| Formula | Symmetry | Method | Volume [Å³ per atom] |
|---|---|---|---|
| CaPd6In5 | Cmmm | DFT (r2SCAN) | 18.0 |